Cu3Sn (100) (Pmmn)/TaSi2 (0001) (P6_422) by r2SCAN+rVV10 => work of separation 3.05 J/m², shortest distance across 2.41 Å, contact potential 0.47 eV
Pd4Nb5Si4 (I4/m) by DFT (r2SCAN) => shear modulus 89.0 GPa, Young's modulus 233 GPa, Poisson ratio 0.31, density 8.29 g/cm³, hydrostatic bulk modulus 199 GPa, universal anisotropy index 0.49
PbFe2HfO6 (Amm2) by vdW-DF-cx (remark: not the ground state) => largest spin moment on one atom 3.961 μB
LaIrSn2 (Cmcm) by DFT (r2SCAN) => interband ε2 (0.5 eV) 32, interband ε2 (0.75 eV) 23, interband ε2 (1 eV) 23, interband ε2 (1.25 eV) 24, interband ε2 (1.5 eV) 20, interband ε2 (2 eV) 18
Ge2P2S6 (Pc) by DFT (r2SCAN) => r2SCAN gap without the coupling 2.38 eV
Cu2CdGeTe2.5Se1.5 (I-42m), statistically disordered mixed crystal by hybrid DFT (HSE06) => calculated band gap with spin-orbit coupling 0.56 eV, calculated gap bowing 0.31 eV, bowing with spin-orbit coupling 0.45 eV
Mg4NaSb3 (R-3m) by DFT (PBEsol) => lowest optical phonon at the zone centre (negative if imaginary) 51.35 cm⁻¹
RuFeSi4 (Pmma), superlattice, 2/2 stacking by DFT (r2SCAN) => mean distance from Ru to its 8 nearest neighbours 2.465 Å
AlNi4Ge3 (Cm) by DFT (r2SCAN) => bulk modulus 155 GPa
SnPtSr2O6 (P2_1/c) by r2SCAN shifted to the HSE06 gap => refractive index at 589 nm (along b) 2.42, refractive index at 589 nm (at 62° from a) 2.43, refractive index at 589 nm (at 27° from c) 2.45
C21H19N3O4 (P1) by r2SCAN+rVV10 => electron mass (at 26° from a) 4.2 m_e, electron mass (at 17° from [1−11]) 4.8 m_e, electron mass (at 9° from [011]) 18 m_e
Ca3La3B5O15 (P6_3mc) by DFT (r2SCAN) (remark: signs depend on the cell's orientation) => ions' part of the Pockels coefficient (r13) 0.22 pm/V, ions' part of the Pockels coefficient (r33) 0.27 pm/V, ions' part of the Pockels coefficient (r51) -0.34 pm/V
BaSrAuAs (F-43m), (331) surface, ending in half a plane of Au over Sr, from the bulk band edges by r2SCAN+rVV10 => surface electron affinity 2.58 eV
ZnPd14As (Amm2) by DFT (r2SCAN) => resistivity times mean free path along worst axis 15.5 ×10⁻¹⁶ Ω m²
ZnAuAg3 (C2/m) by DFT (r2SCAN) => energy of formation -0.08 eV/atom
Ir3MnO8 (R-3m), uniaxial ε_[11-20] = +2%, ε_⊥ = 0 by DFT (LDA) => density of states within about 0.4 eV of the Fermi level 0.692 states/eV per atom, spin polarisation near the Fermi level -0.05 %, largest spin moment on one atom 2.848 μB
CuRhCaSi2 (I-4m2) by DFT (r2SCAN) => volume 16.3 Å³/atom
TaW3 (Fm-3m) by DFT (r2SCAN) => shear modulus 128 GPa, Young's modulus 335 GPa
IrNa4O5 (I4) by DFT (r2SCAN) => nearest neighbours (Ir–O) 1.86 Å, nearest neighbours (Na–O) 2.29 Å
WRb2O2F4 (Cm), temperature: 300 by DFT (r2SCAN) => lattice thermal conductivity in its best direction at 300 K by the Boltzmann equation in r2SCAN 0.74 W/(m K), mean lattice thermal conductivity with one isotope of each element at 300 K by the Boltzmann equation in r2SCAN 0.70 W/(m K), share of the heat-carrying phonons' scattering that is by four-phonon collisions at 300 K by the Boltzmann equation in r2SCAN 27.0 %, free path beyond which half of the heat is carried at 300 K by the Boltzmann equation in r2SCAN 5.2 nm, lattice thermal conductivity along a at 300 K by the Boltzmann equation in r2SCAN 0.72 W/(m K), lattice thermal conductivity along b at 300 K by the Boltzmann equation in r2SCAN 0.74 W/(m K)
orthorhombic potassium sulfocyanide by DFT (r2SCAN) => calculated band gap 4.51 eV
lithium orthoplumbate (Li4PbO4) (Cmcm) by r2SCAN, quasi-harmonic to first order => mean linear thermal expansion at 300 K by r2SCAN 14.7 10⁻⁶/K, mean Grüneisen parameter at 300 K by r2SCAN 1.05, thermal pressure coefficient at 300 K by r2SCAN 2.95 MPa/K, thermal expansion along a at 300 K by r2SCAN 9.4 10⁻⁶/K, thermal expansion along b at 300 K by r2SCAN 28.6 10⁻⁶/K, thermal expansion along c at 300 K by r2SCAN 6.1 10⁻⁶/K
Sn2GaCa8 (C2/m) by DFT (r2SCAN) => energy of formation -0.48 eV/atom
Sn2ScLa2 (Immm) by DFT (r2SCAN) => states at Fermi level with spin-orbit coupling 0.47 per eV per atom